Computed values

compound	space group	system	theory	result
MnCl2·H2O	No. 62	-	r2SCAN+U+rVV10	mass density 2.56 g/cc
SrCa2PbTeSe3	No. 6	-	r2SCAN meta-GGA	wavenumber of the lowest-lying optical phonon at the Brillouin zone centre (negative if imaginary) 34.26 1/cm
Hf2Ni	No. 140	-	DFT (PBEsol)	electronic DOS in a window of about ±0.2 eV centered on the Fermi energy 1.026 states/eV per atom
C14H12CoF2O6	P21/c	-	r2SCAN+rVV10 shifted to the HSE06 gap	refractive index (589 nm, 20° from c) 1.47; nb(589 nm) 1.74; n(589 nm) at 30° from the a axis 1.81
Ag2CdSiS4	No. 121	(100) facet, 5.5 Å thick	DFT (PBEsol)	surface energy σ 0.6 J/m²
Tl3Pb2SbS6	No. 12	-	r2SCAN+rVV10	6s orbital population per Tl atom (occupied states) 1.8; thallium 6s band centre (filled states only, valence band top at zero) -4.43 eV; 6p orbital population per Tl atom (occupied states) 1.0; 6s orbital population per Pb atom (occupied states) 1.9; lead 6s band centre (filled states only, valence band top at zero) -6.83 eV; 6p orbital population per Pb atom (occupied states) 1.5
hawleyite (CdS)	-	interstitial cadmium (Cd_{i}) diffusion, ion charge: 2, path: the easiest	r2SCAN on a learned potential's paths	diffusion barrier 0.60 eV
Li5MoO5	No. 12	-	r2SCAN+U	calculated Eg^dir 1.33 eV